{"formula": "Ba₇TiN₆", "sg": "#60", "xc": "r²SCAN", "unit-cell volume [Å³]": 1253, "number of atoms in the cell": 56}
{"formula": "GeCSi₁₀", "sg": "#8", "xc": "PBE", "unit-cell volume [Å³]": 448.9, "number of formula units Z": 2}
{"formula": "Cs₅CuSbAs", "sg": "#160", "xc": "PBEsol", "unit-cell volume (hexagonal axes) [Å³]": 952.8, "number of formula units Z": 3, "volume per atom [Å³]": 39.70}
{"formula": "ZnSnO₂", "sg": "#99", "xc": "LDA", "unit-cell volume [Å³]": 64.43, "number of formula units Z": 1, "volume per atom [Å³]": 16.11}
{"formula": "AlS", "sg": "#194", "xc": "r2SCAN+D3(BJ)", "unit-cell volume (8 atoms) [Å³]": 173.8}
{"formula": "Sr₆N₂BiP", "sg": "#225", "xc": "PET-OMAD-S+D3(BJ) (machine-learned potential)", "unit-cell volume [Å³]": 1010, "number of formula units Z": 4}
{"formula": "CuPt-ordered Ga₂PAs", "xc": "GFN1-xTB (tight binding)", "unit-cell volume (hexagonal axes, 12 atoms) [Å³]": 278.1, "volume per atom [Å³]": 23.17}
{"formula": "(H3O)MgF3·6H2O", "sg": "Pc", "xc": "r2SCAN+D3", "unit-cell volume [Å³]": 448.8, "number of formula units Z": 2}
{"formula": "alpha-V₂O₅", "xc": "PET-OMAD-S (machine-learned potential)", "unit-cell volume (Z = 2) [Å³]": 179.8}
{"formula": "C₁₀H₁₂N₂O₈S₂", "sg": "#2", "xc": "HSE06+D3(BJ)", "unit-cell volume [Å³]": 353.8, "number of formula units Z": 1}
{"formula": "Mo₄S₇Se", "sg": "#6", "xc": "PET-OMAD-S+D3(BJ) (machine-learned potential)", "unit-cell volume [Å³]": 199.0, "number of formula units Z": 1}
{"formula": "InAl₂As₃", "sg": "#156", "xc": "LDA", "unit-cell volume [Å³]": 143.4, "number of atoms in the cell": 6}